First-principles data

Formula  Space group  System  Theory  Half the trace of the surface stress tensor (tensile positive) [N/m]
Cu$_2$ZnSnSe$_4$ (CZTSe)  I-42m  (101) surface plane, terminated by half a plane of Zn, with Se beneath  r2SCAN meta-GGA  -0.3
half-Heusler MgNiBi (100) surface  F-43m  terminated by half a plane of Ni, with MgBi beneath  r2SCAN meta-GGA  0.1
YMgCu4  F-43m  (110) surface, ending in half a plane of Cu over YMgCu2  r2SCAN meta-GGA  1.0
HfNbCoSi$_2$ (20-1) surface  C2/m  Hf-terminated, with NbSi beneath  r2SCAN meta-GGA  1.1
Zr$_2$Ag (103) surface  I4/mmm  Zr$_2$Ag-terminated, with Zr$_2$Ag beneath  r2SCAN meta-GGA  1.7
Chevrel phase HoMo$_6$Se$_8$ (01-12) surface  -  Se-terminated, with Se and Mo beneath  r2SCAN meta-GGA  1.0
Y5Al4  C2/m  (001) surface, ending in half a plane of Y over Al  r2SCAN meta-GGA  1.3
YbVO4  I41/amd  (101) surface, ending in Yb over 2 O  r2SCAN meta-GGA  -0.1
LaCr$_6$S$_8$ (10-11) surface  R-3  terminated by half a plane of La, with S beneath  r2SCAN meta-GGA  -1.1
Sc$_3$AsSe$_2$ (011) surface  Immm  terminated by half a plane of Sc, with Se, Sc and As beneath  r2SCAN meta-GGA  0.3
B2 PdBe  Pm-3m  (111) surface, ending in half a plane of Pd over Be  r2SCAN meta-GGA  1.4
Mn$_4$Al$_{11}$ (010) surface  P-1  terminated by half a plane of Al, with Al and Mn beneath  r2SCAN meta-GGA  0.0
Sc$_4$C (10-10) surface  P-3m1  terminated by 2 Sc, with C beneath  r2SCAN meta-GGA  0.6
NiVO$_3$ (001) surface  P-1  Ni-terminated, with 3 O beneath  r2SCAN+U  -1.1
Ga$_4$SbAs$_3$ (100) surface  P-43m  terminated by half a plane of SbAs, with 2 Ga beneath  r2SCAN+rVV10  1.4
Sc$_3$As$_2$ (001) surface  Pnma  terminated by half a plane of As, with Sc, Sc, As, Sc, Sc, As, Sc, Sc, 2 As, Sc and Sc beneath  r2SCAN meta-GGA  0.5
AgRuO$_3$ (10-14) surface  R-3  Ag-terminated, with RuO beneath  r2SCAN meta-GGA  0.2
TbAgAs$_2$ (100) surface  Pnma  terminated by half a plane of As, with Tb beneath  r2SCAN meta-GGA  -0.3
MoP$_2$ (molybdenum diphosphide)  Cmc2$_1$  (100) surface plane, MoP$_2$-terminated, with MoP$_2$ beneath  r2SCAN meta-GGA  1.0
Sr$_2$PdO$_3$ (101) surface  Immm  Sr-terminated, with O beneath  r2SCAN meta-GGA  0.5
La$_3$Ni$_3$Zn (100) surface  Cmcm  La$_3$Ni$_3$Zn-terminated, with La$_3$Ni$_3$Zn beneath  r2SCAN meta-GGA  1.1
Ta2P  Pnnm  (100) surface, ending in P over Ta  r2SCAN meta-GGA  2.3
TaVO$_4$ (001) surface  C2/m  terminated by 2 O, with VO beneath  r2SCAN+U  4.0
NiBi (nickel bismuthide)  Cmcm  (010) surface plane, Bi-terminated, with Ni beneath  r2SCAN meta-GGA  2.1